Computed values

DFT (PBEsol) predicts that Ni5PtAl2 in I4/mmm has a volume of the conventional unit cell of 185.8 Å³ and a number of atoms in the cell of 16.